crystal & symmetry & method & remark & result \\
\hline
TaMnCu6S8 & P-4m2, tetragonal & r2SCAN shifted to the HSE06 gap & - & theoretical E_onset − E_g 0.01 eV; direct absorption onset at α = 10 μm⁻¹ 1.23 eV; α_dir(589 nm) 10 per μm; theoretical maximum power conversion efficiency of a 0.5 μm thick solar cell from direct absorption 33.1 % \\
V2Ba2OSe2F2 & I4/mmm, tetragonal & r2SCAN shifted to the HSE06 gap & - & theoretical E_onset − E_g 1.38 eV; direct absorption onset at α = 10 μm⁻¹ 3.42 eV; α_dir(589 nm) 0.00 per μm; theoretical maximum power conversion efficiency of a 0.5 μm thick solar cell from direct absorption 2.8 % \\
AgHoSe2 & P212121, orthorhombic & r2SCAN shifted to the HSE06 gap & 4f levels left out & theoretical E_onset − E_g 0.65 eV; direct absorption onset at α = 10 μm⁻¹ 3.00 eV; α_dir(589 nm) 0.051 per μm; theoretical maximum power conversion efficiency of a 0.5 μm thick solar cell from direct absorption 9.5 % \\
Ce2AcCuN4 & Cmcm & r2SCAN shifted to the HSE06 gap & - & theoretical E_onset − E_g 0.04 eV; direct absorption onset at α = 10 μm⁻¹ 1.99 eV; α_dir(589 nm) 15 per μm; theoretical maximum power conversion efficiency of a 0.5 μm thick solar cell from direct absorption 25.7 % \\
Pd2AgF6 & C2/m, monoclinic & r2SCAN shifted to the HSE06 gap & - & theoretical E_onset − E_g 0.24 eV; direct absorption onset at α = 10 μm⁻¹ 1.79 eV; α_dir(589 nm) 34 per μm; theoretical maximum power conversion efficiency of a 0.5 μm thick solar cell from direct absorption 24.3 % \\
UGaKBr6 & P-31c, trigonal & r2SCAN+U shifted to the HSE06 gap & - & theoretical E_onset − E_g 0.03 eV; direct absorption onset at α = 10 μm⁻¹ 4.52 eV; α_dir(589 nm) 0.00 per μm; theoretical maximum power conversion efficiency of a 0.5 μm thick solar cell from direct absorption 6.4 % \\
MoTiBa2O6 & I4/mmm, tetragonal & r2SCAN+U shifted to the HSE06 gap & - & theoretical E_onset − E_g 1.92 eV; direct absorption onset at α = 10 μm⁻¹ 2.46 eV; α_dir(589 nm) 0.11 per μm; theoretical maximum power conversion efficiency of a 0.5 μm thick solar cell from direct absorption 1.9 % \\
HgCaSrP2 & Cmc21, orthorhombic & r2SCAN+rVV10 shifted to the HSE06 gap & - & theoretical E_onset − E_g 0.25 eV; direct absorption onset at α = 10 μm⁻¹ 2.20 eV; α_dir(589 nm) 6.7 per μm; theoretical maximum power conversion efficiency of a 0.5 μm thick solar cell from direct absorption 26.0 % \\
ZnSr2H6 & P-3m1, trigonal & r2SCAN shifted to the HSE06 gap & - & theoretical E_onset − E_g 1.44 eV; direct absorption onset at α = 10 μm⁻¹ 4.19 eV; α_dir(589 nm) 0.00 per μm; theoretical maximum power conversion efficiency of a 0.5 μm thick solar cell from direct absorption 1.9 % \\
TcNiI6 & P-31m, trigonal & r2SCAN+U+rVV10 shifted to the HSE06 gap & - & theoretical E_onset − E_g 0.28 eV; direct absorption onset at α = 10 μm⁻¹ 2.02 eV; α_dir(589 nm) 21 per μm; theoretical maximum power conversion efficiency of a 0.5 μm thick solar cell from direct absorption 21.7 % \\
GdCo2CmO6 & Pmc21, orthorhombic & r2SCAN+U shifted to the HSE06 gap & - & theoretical E_onset − E_g 0.28 eV; direct absorption onset at α = 10 μm⁻¹ 3.36 eV; α_dir(589 nm) 0.00 per μm; theoretical maximum power conversion efficiency of a 0.5 μm thick solar cell from direct absorption 6.3 % \\
VRb4Te4 & P42/nmc, tetragonal & r2SCAN+rVV10 shifted to the HSE06 gap & - & theoretical E_onset − E_g 0.07 eV; direct absorption onset at α = 10 μm⁻¹ 2.19 eV; α_dir(589 nm) 1.4 per μm; theoretical maximum power conversion efficiency of a 0.5 μm thick solar cell from direct absorption 18.4 % \\
Li2Mn2Br7 & C2/m & r2SCAN+U+rVV10 shifted to the HSE06 gap & - & theoretical E_onset − E_g 0.03 eV; direct absorption onset at α = 10 μm⁻¹ 1.01 eV; theoretical maximum power conversion efficiency of a 0.5 μm thick solar cell from direct absorption 29.0 % \\
HgK4Sb2 & R-3m, rhombohedral & r2SCAN+rVV10 shifted to the HSE06 gap & - & theoretical E_onset − E_g 0.48 eV; direct absorption onset at α = 10 μm⁻¹ 2.33 eV; α_dir(589 nm) 1.8 per μm; theoretical maximum power conversion efficiency of a 0.5 μm thick solar cell from direct absorption 18.8 % \\
CeKCsBr6 & P-31c, trigonal & r2SCAN+rVV10 shifted to the HSE06 gap & - & theoretical E_onset − E_g 0.18 eV; direct absorption onset at α = 10 μm⁻¹ 2.89 eV; α_dir(589 nm) 0.00 per μm; theoretical maximum power conversion efficiency of a 0.5 μm thick solar cell from direct absorption 6.1 % \\
Al2Sr5Sb6 & Pnma, orthorhombic & r2SCAN+rVV10 shifted to the HSE06 gap & - & theoretical E_onset − E_g 0.29 eV; direct absorption onset at α = 10 μm⁻¹ 1.91 eV; α_dir(589 nm) 17 per μm; theoretical maximum power conversion efficiency of a 0.5 μm thick solar cell from direct absorption 24.2 % \\
NpU2O6 & P-3m1, trigonal & r2SCAN+U shifted to the HSE06 gap & - & theoretical E_onset − E_g 0.01 eV; direct absorption onset at α = 10 μm⁻¹ 2.20 eV; α_dir(589 nm) 6.2 per μm; theoretical maximum power conversion efficiency of a 0.5 μm thick solar cell from direct absorption 25.7 % \\
RbOsNbO6 & Cm & r2SCAN shifted to the HSE06 gap & - & theoretical E_onset − E_g 0.15 eV; direct absorption onset at α = 10 μm⁻¹ 2.06 eV; theoretical maximum power conversion efficiency of a 0.5 μm thick solar cell from direct absorption 28.0 % \\
SnBaTl2Te4 & I-42m, tetragonal & r2SCAN+rVV10 shifted to the HSE06 gap & - & theoretical E_onset − E_g 0.56 eV; direct absorption onset at α = 10 μm⁻¹ 1.72 eV; α_dir(589 nm) 13 per μm; theoretical maximum power conversion efficiency of a 0.5 μm thick solar cell from direct absorption 18.3 % \\
ZnAgCaF6 & P42nm, tetragonal & r2SCAN shifted to the HSE06 gap & - & theoretical E_onset − E_g 0.00 eV; α_dir(589 nm) 0.00 per μm; theoretical maximum power conversion efficiency of a 0.5 μm thick solar cell from direct absorption 9.8 % \\
TlNa5S4 & P21/m, monoclinic & r2SCAN shifted to the HSE06 gap & - & theoretical E_onset − E_g 0.05 eV; direct absorption onset at α = 10 μm⁻¹ 2.96 eV; α_dir(589 nm) 0.00 per μm; theoretical maximum power conversion efficiency of a 0.5 μm thick solar cell from direct absorption 14.0 % \\
TlCsGeSeS2 & C2/m, monoclinic & r2SCAN+rVV10 shifted to the HSE06 gap & - & theoretical E_onset − E_g 0.37 eV; direct absorption onset at α = 10 μm⁻¹ 3.01 eV; α_dir(589 nm) 0.00 per μm; theoretical maximum power conversion efficiency of a 0.5 μm thick solar cell from direct absorption 5.5 % \\
TiPtSr2O6 & P21/c, monoclinic & r2SCAN shifted to the HSE06 gap & - & theoretical E_onset − E_g 0.19 eV; direct absorption onset at α = 10 μm⁻¹ 3.81 eV; α_dir(589 nm) 0.00 per μm; theoretical maximum power conversion efficiency of a 0.5 μm thick solar cell from direct absorption 6.3 % \\
Y2GeCl2 & R-3m, rhombohedral & r2SCAN+rVV10 shifted to the HSE06 gap & - & theoretical E_onset − E_g 0.54 eV; direct absorption onset at α = 10 μm⁻¹ 1.05 eV; α_dir(589 nm) 38 per μm; theoretical maximum power conversion efficiency of a 0.5 μm thick solar cell from direct absorption 9.5 % \\